DFT results

- Ca<sub>8</sub>BiSb<sub>5</sub> (I-4), In-on-Sb substitution (In<sub>Sb</sub>) (site 1 of 2), 1/10 substitution: HSE06 hybrid DFT (remark: doubtful: it includes the strain energy of another functional's geometry) substitutional energy 0.57 eV
- InGa<sub>5</sub>Se<sub>2</sub>S<sub>4</sub> (Cm), Br-on-Se substitution (Br<sub>Se</sub>) (site 2 of 2), 1/6 substitution: rVV10 substitutional energy 0.78 eV
- NbPd5Ag2 (I4/mmm), Au substituting for Pd (next to 4 Ag, 2 Nb and 6 Pd), 1 in 20: PET-MAD-S 1.6 (machine-learned potential) substitutional energy 0.31 eV
- ilmenite NiTiO3 (R-3), P substituting for O, 1 in 24: DFT (PBEsol) (remark: not the ground state) substitutional energy 5.29 eV
- BaCuZnAl (R3m), Si-on-Al substitution (Si<sub>Al</sub>), 1/8 substitution: DFT (PBEsol) substitutional energy -0.11 eV
- V<sub>2</sub>Pt<sub>2</sub>S<sub>3</sub>Se<sub>5</sub> (Cm), Te-on-S substitution (Te<sub>S</sub>) (site 2 of 3), 1/6 substitution: PET-OMat-S+D3(BJ) (machine-learned potential) substitutional energy 0.76 eV
- beta-MoSi<sub>2</sub> (P6<sub>2</sub>22), Re-on-Si substitution (Re<sub>Si</sub>), 1/18 substitution: AM05 (remark: doubtful: it includes the strain energy of another functional's geometry) substitutional energy 3.42 eV
- Ti<sub>2</sub>TaRu<sub>4</sub>Al (P4/mmm), Pd-on-Ru substitution (Pd<sub>Ru</sub>), 1/16 substitution: HSE06 hybrid DFT substitutional energy 1.48 eV
- TiSnSe<sub>4</sub> (P-3m1), Sb-on-Sn substitution (Sb<sub>Sn</sub>), 1/6 substitution: rVV10 substitutional energy 0.64 eV
- Lu2SiO5 (P21/c), Ge substituting for Si, 1 in 4: WC (remark: doubtful: it includes the strain energy of another functional's geometry) substitutional energy 3.79 eV
- BaAg<sub>2</sub>SnS<sub>2</sub>Se<sub>2</sub> (C2), P-on-Se substitution (P<sub>Se</sub>), 1/8 substitution: PET-OMAD-S (machine-learned potential) substitutional energy 1.32 eV
- CrMnAs (P4/nmm), Zn-on-Mn substitution (Zn<sub>Mn</sub>), 1/8 substitution: HSE06 hybrid DFT (remark: doubtful: it includes the strain energy of another functional's geometry) substitutional energy -0.20 eV